Computed values

At the r²SCAN level, Er2Al3N5 (space group No. 36) shows an energy of formation of -1.70 eV per atom.

At the r²SCAN+rVV10 level, Na2LiNpBr6 (space group No. 146) shows an energy above hull of 49 meV/atom, a cohesive energy of 3.57 eV/atom, a density of 4.34 g/cm³ and a formation energy with spin-orbit coupling of -1.774 eV/atom.

At the HSE06 level, Ba2BiZnO6 (space group No. 225) shows a calculated gap of one spin of 1.63 eV.

According to r²SCAN, 1T-CoTe2 has a net moment of 0.00 μB per atom.

At the r²SCAN level, ZrMnB4 (space group No. 55) shows a shear modulus of 205 GPa, a Young's modulus of 474 GPa, a Poisson ratio of 0.15, a density of 5.86 g/cm³, a hydrostatic bulk modulus of 227 GPa and a universal anisotropy index of 0.10.

According to HSE12s, Li10SiP2S12 (space group No. 105) has a mean electron mass of 0.53 electron masses.

According to optB88-vdW, 1T-HfSe2 (space group No. 164) has a volume of 25.7 Å³ per atom.

According to r²SCAN, Zr2Ru5Si3 (space group No. 166) has a bulk modulus of 242 GPa.

According to r²SCAN+rVV10, Sc3Ag4Zn2 (space group No. 66) has a bulk modulus of 89 GPa.

At the r²SCAN with HSE06 band edges level, Mo5Si3/Si (111), with Ag segregation (remark: this method failed its lab check) shows an electron barrier of 0.56 eV and a hole barrier of 0.56 eV.

At the r²SCAN+rVV10 level, CuMg2InSe4 (space group No. 8) shows a density of 4.48 g/cm³, an energy above competing phases of 45 meV/atom and a cohesive energy of 3.61 eV/atom.

According to r²SCAN, SnB4S7 (space group No. 31) has a mean Bader charge (Sn) of 1.12 e, a mean Bader charge (B) of 1.61 e and a mean Bader charge (S) of -1.08 e.

At the r²SCAN level, ZrNbMo (space group Imma) shows a quadrupole coupling size (Nb) of 13.5 MHz, a highest NQR line (Nb) of 2.21 MHz, a field gradient Vzz (Mo) of 5.88 ×10²¹ V/m², a field gradient's asymmetry (Mo) of 0.05, a quadrupole coupling size (Mo) of 3.13 MHz and a highest NQR line (Mo) of 0.938 MHz.

At the r²SCAN+rVV10 level, LiSc2PSe2 (space group No. 164) shows a density of 4.01 g/cm³, an energy above competing phases of 9 meV/atom and a cohesive energy of 4.95 eV/atom.

According to rVV10, alpha-SnO (space group P4/nmm) has a lowest optical phonon at the zone centre (negative if imaginary) of 107.8 cm⁻¹.

According to rVV10, TeAsCl (space group No. 186) (ε_[1-100] = -1.2%, uniaxial) has a volume of 27.5 Å³ per atom.

According to r²SCAN and r²SCAN+rVV10, ScAsS3 (space group No. 62) has a static permittivity of 16.1.

At the r²SCAN shifted to the HSE06 gap level, Pb2SiS4 (space group No. 14) shows an onset of direct absorption at 1 per μm of 3.23 eV, a calculated onset above band gap of 0.26 eV, an onset of direct absorption at 10 per μm of 3.42 eV, a direct absorption at 589 nm of 0.00 per μm and an efficiency of an ideal solar cell 0.5 μm thick by direct absorption of 2.8 %.

At the r²SCAN level, HfPd6Cu5 (space group No. 65) shows a unscreened plasma energy of free electrons of 4.70 eV, a least unscreened plasma energy over polarisations of 4.16 eV, a plasmonic quality −ε1/ε2 at 633 nm of 0.06, a sunlight absorbed by an opaque piece of 39 %, a daylight through a 10 nm film of 19 % and a width of hyperbolic range of 0.00 eV.

At the r²SCAN+rVV10 level, Rb2LiLuCl6 (space group No. 225) shows a highest NQR line (Cl) of 4.37 MHz.

At the r²SCAN+SOC level, conduction electrons in CuMgVO4 (space group No. 63) (remark: The undoped crystal's own electrons and holes change the coefficient by 10 μV/K or more up to 10¹⁸ per cm³ at 900 K, and the second set's often at heavier doping and lower temperature too. Those values hang on the gap, and on giving electrons and holes the same relaxation time. r2SCAN usually makes a gap too narrow. HSE06 gives these bands a gap of 2.62 eV; The electrons are so heavy that they may hop rather than move in bands, which the calculation assumes) shows a Seebeck coefficient at 600 K (doping 1e+18 per cm³) of -820 μV/K, a Seebeck coefficient at 600 K (doping 1e+19 per cm³) of -622 μV/K, a Seebeck coefficient at 600 K (doping 1e+20 per cm³) of -423 μV/K and a Seebeck coefficient at 600 K (doping 1e+21 per cm³) of -228 μV/K.

According to r²SCAN+rVV10 with HSE06 band edges, a LiO (0001) (P63/mmc)/CuGaSe2 (101) (I-42d) stack has a valence offset (film less substrate) of -0.552 eV and a conduction offset (film less substrate) of 2.45 eV.

According to r²SCAN+rVV10, RbRe2O2F9 (space group No. 13) has an electrons per atom (filled shells, F 2p) of 5.5 and a band centre from the valence band top (filled shells, F 2p) of -5.00 eV.

At the r²SCAN level, SrPtAuAl5 (space group No. 44) (remark: metallic, and in good metals electrons carry most of the heat) shows a bulk over shear modulus of 1.62, a longitudinal sound speed of 4.97 km/s, a transverse sound speed of 2.89 km/s, a mean sound speed of 3.21 km/s, a Debye temperature of 356 K and a minimum lattice thermal conductivity of 0.83 W/(m K).